Calculated properties

formula, symmetry, method, result
Bi2SbS, R-3m, MS-B86bl, "unit cell volume (hexagonal axes, Z = 3) 340.4 Å³"
Yb3SbBr3, Pm-3m, r2SCAN+rVV10, unit cell volume (Z = 1) 214.3 Å³; volume per atom 30.62 Å³
Ru11Ni, P-6m2, PET-OMat-S (machine-learned potential), unit cell volume 162.9 Å³; number of atoms in the cell 12
La2CoSn, R3m, DFT (r2SCAN), unit cell volume (hexagonal axes) 306.0 Å³; number of formula units Z 3
AuAlSeS, P2, DFT (r2SCAN), unit cell volume 162.7 Å³; number of formula units Z 2
Ca2ThS4, Cmmm, DFT (LDA), unit cell volume (Z = 2) 359.2 Å³; volume per atom 25.66 Å³
KTlH2I4, I422, DFT (LDA), unit cell volume (16 atoms) 481.2 Å³
Zr5CuSn3, P6_3/mcm, PET-OMat-S (machine-learned potential), unit cell volume 382.8 Å³; number of formula units Z 2
CoNiCuAl3, P3m1, MACE-MPA-0 (machine-learned potential), unit cell volume (Z = 1) 72.92 Å³
Ti2FePd9, P4/mmm, PET-OMat-S (machine-learned potential), unit cell volume 179.6 Å³; number of atoms in the cell 12
Lu2AsTe, R-3m, DFT (r2SCAN), unit cell volume (hexagonal axes) 302.9 Å³; number of formula units Z 3; volume per atom 25.24 Å³
Sr2CuIO6, I4/m, DFT (r2SCAN), unit cell volume 257.2 Å³; number of atoms in the cell 20; volume per atom 12.86 Å³
Ta2O3, R-3, DFT (r2SCAN), unit cell volume (hexagonal axes) 816.6 Å³; number of atoms in the cell 60; volume per atom 13.61 Å³
Mn17Ge3As4, P4mm, DFT (r2SCAN), unit cell volume (24 atoms) 373.7 Å³; volume per atom 15.57 Å³
Zn2ThGe4O12, P4/nbm, DFT (r2SCAN), unit cell volume (Z = 2) 470.4 Å³
PbTaO3Se, Amm2, MACE-MPA-0 (machine-learned potential), unit cell volume 268.4 Å³; number of formula units Z 2
LiHg2TlSeS3, Cm, DFT (PBEsol), unit cell volume (Z = 2) 402.0 Å³
TiAlO3, Pnma, MACE-MPA-0 (machine-learned potential), unit cell volume (Z = 4) 182.7 Å³; volume per atom 9.136 Å³
K2CoO2, Ibam, r2SCAN+rVV10, unit cell volume 325.6 Å³; number of formula units Z 4
Ba2Mg3Zn, R-3m, hybrid DFT (HSE06), unit cell volume (hexagonal axes) 582.4 Å³; number of formula units Z 3
MoTaO4, P-42_1m, DFT (r2SCAN), unit cell volume 136.7 Å³; number of atoms in the cell 12; volume per atom 11.39 Å³
PdO2F, C2221, r2SCAN+SOC, unit cell volume 183.9 Å³; number of formula units Z 4; volume per atom 11.49 Å³
HfTiNi2Sn2, Pmn2_1, DFT (r2SCAN), unit cell volume 215.5 Å³; number of formula units Z 2; volume per atom 17.96 Å³
CuAg7O4, R-3m, CHGNet 0.3.0 (machine-learned potential), "unit cell volume (hexagonal axes, Z = 3) 645.7 Å³; volume per atom 17.94 Å³"
K4Al14Sb9, R3, DFT (r2SCAN), unit cell volume (hexagonal axes) 4693 Å³; number of atoms in the cell 162; volume per atom 28.97 Å³
Rb2InAuH6, I4/mmm, DFT (r2SCAN), unit cell volume (Z = 2) 297.1 Å³; volume per atom 14.86 Å³
Al4P3Sb, I-42m, GFN1-xTB (tight binding), unit cell volume (16 atoms) 352.0 Å³; volume per atom 22.00 Å³
ZrRe2, R-3m, DFT (r2SCAN), "unit cell volume (hexagonal axes, 54 atoms) 938.0 Å³"
Ag2CdSiTe4, Fmm2, DFT (PBEsol), unit cell volume (Z = 4) 978.0 Å³; volume per atom 30.56 Å³
InS, P6_3/mmc, r2SCAN+rVV10, unit cell volume 211.4 Å³; number of formula units Z 4
CsK2At3, P-3m1, r2SCAN+rVV10, unit cell volume (Z = 1) 303.0 Å³; volume per atom 50.50 Å³
CaAg3Ga2, Cmmm, r2SCAN+D3(BJ)-ATM, unit cell volume 230.3 Å³; number of atoms in the cell 12